Simulation summary

| Formula | Symmetry | Theory | Result |
|---|---|---|---|
| GaCuBr4 | P-42c | r2SCAN | volume of the conventional unit cell (12 atoms) 349.2 Å³; volume per atom 29.10 Å³ |
| MoNaN2 | P63/mmc | r2SCAN | volume of the conventional unit cell 87.44 Å³; number of atoms in the cell 8 |
| Sr3Ga2SnGe | Imm2 | r2SCAN | volume of the conventional unit cell 409.1 Å³; number of atoms in the cell 14; volume per atom 29.22 Å³ |
| NbLi3O3 | P63/mmc | r2SCAN | volume of the conventional unit cell 171.5 Å³; number of formula units Z 2; volume per atom 12.25 Å³ |
| Nb4Sr3O12 | Im-3 | r2SCAN | volume of the conventional unit cell 510.7 Å³; number of formula units Z 2; volume per atom 13.44 Å³ |
| Ta2TiZr3Ge4 | Amm2 | r2SCAN+rVV10 | volume of the conventional unit cell 353.5 Å³; number of formula units Z 2 |
| In3Hg2CeCl6 | C2/m | r2SCAN+U | volume of the conventional unit cell 794.4 Å³; number of atoms in the cell 24 |
| FeCr(BO3)2 | P21/c | r2SCAN+U | volume of the conventional unit cell (20 atoms) 176.8 Å³ |